Bi7Sb (R3m); MACE-MPA-0 (machine-learned potential); unit cell volume (hexagonal axes): 876.3 Å³; number of atoms in the cell: 24
monoclinic TaW3 (P2/m); PBEsol; unit cell volume: 64.27 Å³; number of formula units Z: 1; volume per atom: 16.07 Å³
tetragonal Ag2CuAl3 (P4/mmm); optB88-vdW; unit cell volume (6 atoms): 96.67 Å³
rhombohedral CsRhF6 (R-3); HSE06; unit cell volume (hexagonal axes): 463.8 Å³; number of atoms in the cell: 24
rhombohedral NaTlO2 (R-3m); r2SCAN; unit cell volume (hexagonal axes, Z = 3): 160.9 Å³
cubic HfMnRuRh (F-43m); OFR2; unit cell volume (16 atoms): 241.5 Å³; volume per atom: 15.09 Å³
monoclinic Al4S4SeTe (C2/m); LDA; unit cell volume (20 atoms): 474.1 Å³
cubic sodium tantalate (Im-3); r2SCAN; unit cell volume: 472.0 Å³; number of formula units Z: 8; volume per atom: 11.80 Å³